Calculated properties

Q: What does r²SCAN+rVV10 give for rhombohedral Ba3BiN (barium bismuth nitride) (#166)?
A: The cell volume V (hexagonal axes, 45 atoms) is 1513 Å³.

Task: estimate the MS-PBEl result for tetragonal intermetallic Ba2LiAg3In4 (#115).
Answer: cell volume V 271.5 Å³ and number of formula units Z 1

Q: What does DFT-r2SCAN give for NpCu2Ge2 (I4/mmm)?
A: The cell volume V (10 atoms) is 171.7 Å³.

Task: estimate the DFT-r2SCAN result for triclinic CuMo2O7 (copper molybdenum oxide) (#2).
Answer: cell volume V 239.0 Å³, number of atoms in the cell 20 and volume per atom 11.95 Å³

Q: What does DFT-PBEsol give for Ba3La (P-6m2)?
A: The cell volume V (4 atoms) is 196.7 Å³.

Task: estimate the DFT-r2SCAN result for LiLa2In3 (Fmmm).
Answer: cell volume V 1342 Å³, number of atoms in the cell 48 and volume per atom 27.96 Å³

Q: What does PET-OMat-S+D3(BJ) (machine-learned potential) give for monoclinic VTeI (#11)?
A: The cell volume V is 163.2 Å³ and the number of atoms in the cell is 6.

Q: What does r²SCAN+SOC give for rhombohedral intermetallic BaPtCuZn (#160)?
A: The cell volume V (hexagonal axes, Z = 3) is 276.4 Å³.

Task: estimate the r²SCAN+rVV10 result for ScIrO4 (P21/c).
Answer: cell volume V 265.7 Å³ and number of formula units Z 4

Task: estimate the DFT-r2SCAN result for Zn4In8Se15S (R3m).
Answer: cell volume V (hexagonal axes, 84 atoms) 2073 Å³ and volume per atom 24.68 Å³

Q: What does r²SCAN+U give for rhombohedral BiFeO3 (bismuth iron oxide) (#167)?
A: The cell volume V (hexagonal axes, 30 atoms) is 359.1 Å³.

Q: What does DFT-r2SCAN give for tetragonal Ni6GaTe2 (nickel gallium telluride) (#107)?
A: The cell volume V (Z = 2) is 259.0 Å³.

Q: What does DFT-PBE give for CsRb3I2Br2 (I4/mmm)?
A: The cell volume V is 809.1 Å³, the number of formula units Z is 2 and the volume per atom is 50.57 Å³.

Q: What does DFT-r2SCAN give for Zr19C16As4 (C2/m)?
A: The cell volume V (78 atoms) is 1118 Å³.

Q: What does DFT-PBEsol give for hexagonal intermetallic Ni3Sn (#194)?
A: The cell volume V is 99.38 Å³ and the number of formula units Z is 2.

Q: What does DFT-r2SCAN give for MnFe2Al (P4/mmm) (remark: doubtful)?
A: The cell volume V (Z = 1) is 50.45 Å³.